Compound & Method & Remark & Result \\
\hline
Cmcm Sr3Sn2O7(100) on P42/nmc ZrO2(001) & r2SCAN+rVV10 with HSE06 band edges & - & valence offset (film less substrate) 0.77 eV; conduction offset (film less substrate) -0.79 eV \\
orthorhombic GeAsSe (001) on orthorhombic GeSe (100) & r2SCAN+rVV10 with HSE06 band edges & - & valence offset (film less substrate) -1.09 eV; conduction offset (film less substrate) -0.14 eV \\
cubic GaN (110) on orthorhombic Sr2Ta2O7 (010) & r2SCAN+rVV10 with HSE06 band edges & - & valence offset (film less substrate) 1.51 eV; conduction offset (film less substrate) 0.152 eV \\
cubic SiGe (110) on tetragonal ZnSnP2 (110) & r2SCAN+rVV10 with HSE06 band edges & not checked against measurements & valence offset (film less substrate) 0.57 eV \\
hexagonal ZnO (0001)A on hexagonal WS2 (0001) & r2SCAN+rVV10 with HSE06 band edges & - & valence offset (film less substrate) -0.12 eV; conduction offset (film less substrate) 0.89 eV \\
orthorhombic AlInN2 (110) [wurtzite (10-10)] on monoclinic Ag2ZnSiO4 (010) & r2SCAN+rVV10 with HSE06 band edges & - & valence offset (film less substrate) 0.51 eV; conduction offset (film less substrate) 0.85 eV \\
hexagonal MgTe (10-10) on cubic SrO (100) & r2SCAN+rVV10 with HSE06 band edges & - & valence offset (film less substrate) 1.58 eV; conduction offset (film less substrate) -0.08 eV \\
C2/c Al2Ge2O7(11-1) on F-43m AlP(110) & r2SCAN+rVV10 with HSE06 band edges & - & valence offset (film less substrate) -3.00 eV; conduction offset (film less substrate) 0.40 eV \\
cubic SrO (100) on cubic GaAs (100) & r2SCAN+rVV10 with HSE06 band edges & - & valence offset (film less substrate) -2.59 eV; conduction offset (film less substrate) 0.874 eV \\
tetragonal InGaP2 (001) [zincblende (100)] on orthorhombic Sr2Si (001) & r2SCAN+rVV10 with HSE06 band edges & - & valence offset (film less substrate) -0.42 eV; conduction offset (film less substrate) 0.57 eV \\
trigonal GeO2 (10-10) on wurtzite-derived Mg2PN3 (100) & r2SCAN+rVV10 with HSE06 band edges & - & valence offset (film less substrate) -0.802 eV; conduction offset (film less substrate) -0.519 eV \\
trigonal La2O3 (0001) on tetragonal AgLaOS (001) & r2SCAN+rVV10 with HSE06 band edges & - & valence offset (film less substrate) -1.62 eV; conduction offset (film less substrate) 1.26 eV \\
trigonal SrZn2P2 (10-11) on tetragonal AlInP2 (001) [zincblende (100)] & r2SCAN+rVV10 with HSE06 band edges & - & valence offset (film less substrate) 0.60 eV; conduction offset (film less substrate) -0.14 eV \\
I41/a BaWO4(001) on F-43m BAs(110) & r2SCAN+rVV10 with HSE06 band edges & - & valence offset (film less substrate) -3.67 eV; conduction offset (film less substrate) 0.794 eV \\
cubic PbTe (100) on trirutile-type MgTa2O6 (100) & r2SCAN+rVV10 with HSE06 band edges & - & valence offset (film less substrate) 3.91 eV; conduction offset (film less substrate) -0.145 eV \\
monoclinic ScAl3N4 (010) [wurtzite (11-20)] on monoclinic HfZrO4 (10-2) [ferroelectric hafnia (210)] & r2SCAN+rVV10 with HSE06 band edges & - & valence offset (film less substrate) 1.39 eV; conduction offset (film less substrate) 0.71 eV \\
B1 CdO (100) on rhombohedral AlF3 (10-14) & r2SCAN+rVV10 with HSE06 band edges & - & valence offset (film less substrate) 5.63 eV; conduction offset (film less substrate) -4.24 eV \\
Fm-3m CaS(100) on P42/mnm MgF2(100) & r2SCAN+rVV10 with HSE06 band edges & - & valence offset (film less substrate) 5.23 eV; conduction offset (film less substrate) -1.01 eV \\
cubic Rb2O (110) on SiO2 (001) [P4_12_12], lattice match 4 & r2SCAN+rVV10 with HSE06 band edges & - & valence offset (film less substrate) 4.90 eV; conduction offset (film less substrate) 0.0908 eV \\
orthorhombic LaInO3 (110) on orthorhombic CaNb2O4 (010) & r2SCAN+rVV10 with HSE06 band edges & - & valence offset (film less substrate) -2.75 eV; conduction offset (film less substrate) -0.49 eV \\
tetragonal AlInP2 (100) [zincblende (110)] on monoclinic Gd3BiO3 (100) & r2SCAN+rVV10 with HSE06 band edges & 4f levels left out & valence offset (film less substrate) -1.77 eV; conduction offset (film less substrate) -0.202 eV \\
cubic Mg2Sn (111) on cubic InP (111)B, lattice match 2 & r2SCAN+rVV10 with HSE06 band edges & - & valence offset (film less substrate) 0.662 eV; conduction offset (film less substrate) -0.678 eV \\
wurtzite-derived Zn2PN3 (100) on orthorhombic Si2N2O (110) & r2SCAN+rVV10 with HSE06 band edges & - & valence offset (film less substrate) 0.68 eV; conduction offset (film less substrate) -1.76 eV \\
orthorhombic AlGaN2 (100) [wurtzite (11-20)] on tetragonal Sr3SiO5 (110) & r2SCAN+rVV10 with HSE06 band edges & - & valence offset (film less substrate) 1.12 eV; conduction offset (film less substrate) -0.107 eV \\
hexagonal Si3N4 (10-10) on cubic SrTiO3 (110) & r2SCAN+rVV10 with HSE06 band edges & - & valence offset (film less substrate) 1.25 eV; conduction offset (film less substrate) 3.71 eV \\
high-temperature BaSiO3 (001) on tetragonal Bi2O2Se (112) & r2SCAN+rVV10 with HSE06 band edges & - & valence offset (film less substrate) -2.21 eV \\
orthorhombic PtF4 (100) on columbite-type MgNb2O6 (100) & r2SCAN+rVV10 with HSE06 band edges & - & valence offset (film less substrate) -1.23 eV; conduction offset (film less substrate) -3.11 eV \\
F-43m ZnSe(110) on I41/amd ScVO4(101) & r2SCAN+rVV10 with HSE06 band edges & - & valence offset (film less substrate) 2.50 eV; conduction offset (film less substrate) 0.703 eV \\
Fm-3m CaO(100) on Immm Rb2PtS2(001) & r2SCAN+rVV10 with HSE06 band edges & - & valence offset (film less substrate) -1.34 eV; conduction offset (film less substrate) 1.56 eV \\
rhombohedral RbSmO2 (0001) on rhombohedral GeSb2Te4 (0001) & r2SCAN+rVV10 with HSE06 band edges & 4f levels left out & valence offset (film less substrate) -0.44 eV \\
cubic ZnS (110) on rhombohedral LiRhO2 (0001) & r2SCAN+rVV10 with HSE06 band edges & - & valence offset (film less substrate) -2.04 eV; conduction offset (film less substrate) -2.02 eV \\
tetragonal Ba2TiSi2O8 (100) on high-temperature hexagonal BaAl2O4 (10-10) & r2SCAN+rVV10 with HSE06 band edges & - & valence offset (film less substrate) -0.28 eV; conduction offset (film less substrate) -0.05 eV \\